First-principles data

[DFT-PBE] aluminum indium gallium oxide Al₂InGaO₆ (R3): conventional cell volume (hexagonal axes) = 300.3 Å³, number of atoms in the cell = 30
[DFT-PBEsol] InB2AsSb2 (P3m1): cell volume V = 122.5 Å³, number of formula units Z = 1
[DFT-r2SCAN] CsK₃Cd₂Sn₂ intermetallic (Pm): unit cell volume = 322.2 Å³, number of formula units Z = 1
[DFT-r2SCAN] iridium nickel silicide IrNiSi₄ (P4/mmm): unit cell volume (6 atoms) = 84.74 Å³
[r2SCAN+rVV10] LiMg₄Zn₂AlO₈ (I4/mmm): unit cell volume (32 atoms) = 291.2 Å³
[DFT-PBEsol] LiGeNO (Pmmn): unit cell volume (Z = 2) = 69.76 Å³, volume per atom = 8.720 Å³
[MACE-MPA-0+D3(BJ) (machine-learned potential)] BaSrC₂O₆ (P2₁/m): volume of the conventional unit cell = 295.9 Å³, number of formula units Z = 2, volume per atom = 14.80 Å³
[PBE0] BeCO3 (Cc): unit-cell volume = 215.8 Å³, number of atoms in the cell = 20
[rSCAN] zircon-type ScVO₄: volume of the unit cell = 279.9 Å³, number of formula units Z = 4
[r2SCAN+U] copper vanadium fluoride CuVF₇ (P1̄): volume of the unit cell (Z = 2) = 237.1 Å³
[r2SCAN+rVV10] TaSe4 (C2/c): unit cell volume (40 atoms) = 961.6 Å³
[DFT-r2SCAN] Mg₂Pt₃Sn₂ intermetallic (P4̄m2): conventional cell volume = 129.8 Å³, number of atoms in the cell = 7, volume per atom = 18.55 Å³
[DFT-r2SCAN] Ag₃Pb₂Ge₃As₆ (I4̄3m): volume of the unit cell = 1319 Å³, number of formula units Z = 4
[DFT-PBE] gallium vanadium oxide GaVO₄ (Cmmm): cell volume = 123.2 Å³, number of formula units Z = 2, volume per atom = 10.27 Å³
[MACE-MPA-0 (machine-learned potential)] MnFeCo₄Ga₂ intermetallic (P4/mmm): conventional cell volume (8 atoms) = 94.61 Å³, volume per atom = 11.83 Å³
[DFT-PBEsol] CaLa₂SiO₆ (R3̄): unit cell volume (hexagonal axes, 30 atoms) = 367.2 Å³, volume per atom = 12.24 Å³